First-principles data

With r²SCAN, we obtain for the (110) surface of LiAgTe (F-43m) an E_vac − E_VBM (slab's XC functional) of 4.61 eV and a surface electron affinity calculated with the slab's functional of 3.40 eV.